First-principles data

1T-TiTe2 [P-3m1], Ge substituting for Te, 1 in 18 by r2SCAN+D3(BJ) -> substitution energy 2.16 eV
monoclinic BaAgCrTe3 [P2_1/m], (010) surface plane, thickness t = 8.5 Å by GGA-PBEsol -> mean distance to the nearest neighbour 2.765 Å, distance between the film's outermost nuclei 7.088 Å, shortest distance between two atoms 2.542 Å